Calculated properties

r²SCAN+rVV10 run on OsPS [P21/c], (100) surface finished: workfunction = 5.03 eV
MS1 run on Nb2Ru [P-3m1], (10-10) surface, 7.8 Å film finished: workfunction = 3.90 eV